Calculated properties

We ran DFT (PBEsol) on CaMgAg5 (I-4m2, #119) and found that its lowest optical phonon at the zone centre (negative if imaginary) is 62.96 cm⁻¹.